With r2SCAN, we obtain for SrMnN₂ (space group P2₁/c) (absolute temperature 600 K) a median heat-carrier MFP of 4.6 nm, a median velocity of the phonons responsible for heat conduction of 2.4 km s⁻¹ and a median heat-carrier lifetime of 1.8 ps.
With r2SCAN, we obtain for AlIrF₆ (space group R-3) (absolute temperature 600 K) a median heat-carrier MFP of 23 nm, a median velocity of the phonons responsible for heat conduction of 3.6 km s⁻¹ and a median heat-carrier lifetime of 5.9 ps.